{"formula": "ErAcNpO6", "sg": "No. 163", "xc": "r2SCAN meta-GGA", "Np spin moment magnitude (with SOC, without 4f moments) [μ_B]": 0.97, "net spin magnetic moment with spin-orbit coupling, excluding 4f moments [μB per formula unit]": 0.94}